Compound, Symmetry, System, Functional, Remark, Result
BaBiO(BO3), Pnma, "element: O, site: O2", the Bethe-Salpeter equation for an X-ray absorption spectrum (on r2SCAN's bands), at one of O's 3 sites, Bethe–Salpeter O 1s photoabsorption cross section at the lowest-energy peak 2.72 Mb
In3PO4, P6_3, -, r2SCAN meta-GGA, signs depend on the cell's orientation, piezoelectric strain tensor component d14 -2.9 pC/N; piezoelectric strain tensor component d15 -1.0 pC/N; piezoelectric strain tensor component d31 -1.6 pC/N; piezoelectric strain tensor component d33 3.0 pC/N
C21H14N4, P-1, -, r2SCAN+rVV10, -, average Bader volume of C 9.8 Å^3; average Bader volume of H 6.6 Å^3; average Bader volume of N 22.4 Å^3
Ti4CoSb2, I4/mcm, -, r2SCAN meta-GGA, -, computed band gap 0.0 eV
Sc2CO, R-3m, -, r2SCAN meta-GGA, -, dω/dP of the highest-frequency phonon 3.6 cm-1/GPa; mode Grüneisen parameter γ(ω_max) 0.95; lowest mode gamma of vibrations at 50 cm-1 or higher 0.81; bulk modulus of elasticity 173 GPa
CaLa2ScSe4, P2/m, -, r2SCAN+rVV10, -, shear modulus μ 38.2 GPa; modulus of elasticity 97.4 GPa; Poisson ratio 0.27; ρ 5.57 g/cc; bulk modulus 71.8 GPa; universal elastic anisotropy index 2.0
Ba2ZnSb2, Ibam, "(110) surface, ending in Ba over Sb", r2SCAN+rVV10, -, out-of-plane displacement of outer barium atoms (positive away from the slab centre) -0.19 Å
Tl3Fe2Cl9, P-3m1, -, r2SCAN+U+rVV10, -, ΔE_hull 0.0 meV/atom; ρ 5.04 g/cc; E_form (SOC) -1.093 eV atom⁻¹
cubic AlAs(110) covered by orthorhombic Sb2Se3(100), -, -, r2SCAN+rVV10, -, work of interfacial separation 0.429 J m⁻²; shortest film–substrate distance 2.54 Å; interface dipole barrier -0.720 eV
Al2Ti3Si2O13, P312, (2-1-12) slab, r2SCAN meta-GGA, -, surface energy σ 1.4 J m⁻²
Li4GdBiO6, C2, -, r2SCAN meta-GGA, -, net magnetic moment μ 0.6 μ_B/atom
"largely disordered Y3Ni in contact with a-Al2O3, with 2 interfacial O atoms per nm²", -, -, r2SCAN meta-GGA, a learned potential made the glass; this method failed its lab check, effective work function 3.354 eV
CaMg2MnSe4, I4/mmm, at 300 K, r2SCAN meta-GGA, -, cutoff frequency for 50% of the phonon heat transport 43 cm^-1; cutoff frequency for 90% of the phonon heat transport 156 cm^-1
V5Ni, Cmmm, 4.5 GPa, DFT (PBEsol), -, lowest optical-branch frequency at the BZ center (negative for an imaginary mode) 149.1 cm^-1
BSF, P2_1/m, -, r2SCAN+rVV10, -, closest B–F contact distance 1.34 Å; closest B–S contact distance 1.96 Å
AgGaO2, I-42d, -, r2SCAN meta-GGA, -, conduction-band Fröhlich electron–phonon coupling constant 1.05; binding energy of the electron polaron 43 meV; electron polaron effective mass 0.26 m₀; averaged LO-phonon energy ELO 41 meV